Crystal & Space group & Method & Remark & Result \\
\hline
triclinic Sr$_{2}$Al$_{7}$GaS$_{14}$ & P1 & HSE & - & unit cell volume 587.7 Å³; number of formula units Z 1 \\
monoclinic Co$_{3}$CrI$_{8}$ & C2/c & r2SCAN+U+rVV10 & - & cell volume V 1525 Å³; number of atoms in the cell 48; volume per atom 31.77 Å³ \\
monoclinic TiNbN$_{2}$ & C2/m & r²SCAN & - & unit cell volume 162.2 Å³; number of atoms in the cell 16 \\
Sn6SSe5 & P2/m & GGA-PBE & - & volume of the conventional unit cell (Z = 1) 328.4 Å³ \\
FeIr3 & Pm-3m & BEEF-vdW & - & volume of the unit cell 56.21 Å³; number of formula units Z 1 \\
Ag2Bi2SeTe3 & C2/m & r²SCAN & - & unit cell volume 459.7 Å³; number of atoms in the cell 16 \\
1T-TiTe2 & P-3m1 & RPBE & it relaxed far from the starting structure & unit-cell volume 115.5 Å³; number of formula units Z 1; volume per atom 38.49 Å³ \\
monoclinic MgZn$_{3}$Hg$_{2}$Te$_{6}$ & C2 & r²SCAN & - & unit cell volume 758.1 Å³; number of formula units Z 2; volume per atom 31.59 Å³ \\
Ba2B10O17 & P-1 & AM05 & it relaxed far from the starting structure & conventional cell volume 639.7 Å³; number of formula units Z 2 \\
tetragonal Ni$_{6}$SbTe$_{2}$ & I4mm & LDA & - & unit cell volume (Z = 2) 261.2 Å³ \\
hexagonal Ta$_{9}$FeCoS$_{6}$ & P$\bar{6}$ & SevenNet-l3i5 (machine-learned potential) & - & unit cell volume (Z = 1) 308.8 Å³ \\
rhombohedral Ir & R$\bar{3}$m & MS0 & - & unit cell volume (hexagonal axes, 9 atoms) 124.3 Å³; volume per atom 13.81 Å³ \\
tetragonal Co$_{2}$Sb$_{2}$O$_{5}$ & I4$_{1}$/a & r2SCAN+U+rVV10 & - & volume of the conventional unit cell (72 atoms) 987.8 Å³ \\
tetragonal KTa$_{30}$W$_{4}$Sb$_{4}$ & P4/mmm & r2SCAN+rVV10 & - & unit cell volume (Z = 1) 757.8 Å³ \\
Lu2NiIr3 & R-3m & GGA-PBE & - & cell volume V (hexagonal axes, 18 atoms) 304.4 Å³ \\
rhombohedral Bi$_{3}$S$_{5}$ & R$\bar{3}$m & r2SCAN+rVV10 & - & conventional cell volume (hexagonal axes) 619.7 Å³; number of formula units Z 3; volume per atom 25.82 Å³ \\
cubic Mn & Fm$\bar{3}$m & GGA-PBE & doubtful & cell volume (4 atoms) 43.18 Å³ \\
CsHf2N3 & P-3m1 & GGA-PBEsol & - & unit cell volume 89.47 Å³; number of formula units Z 1 \\
trigonal Cd$_{6}$S$_{2}$Se$_{3}$Te & P31m & HSE & - & unit cell volume 344.5 Å³; number of formula units Z 1 \\
bcc Na & - & SCAN & - & unit-cell volume 73.94 Å³; number of atoms in the cell 2 \\
cubic Be$_{4}$SiN$_{4}$ & P$\bar{4}$3m & GGA-PBE & - & volume of the unit cell 66.42 Å³; number of formula units Z 1 \\
orthorhombic RuIr & Pmma & r²SCAN & - & unit cell volume 55.36 Å³; number of atoms in the cell 4 \\
tetragonal Fe$_{3}$Rh$_{2}$Ir$_{3}$ & P4/mmm & r²SCAN & - & conventional cell volume 107.4 Å³; number of formula units Z 1; volume per atom 13.42 Å³ \\
Sr8IrPd2 & C2/m & r2SCAN+rVV10 & - & unit cell volume (Z = 2) 911.2 Å³ \\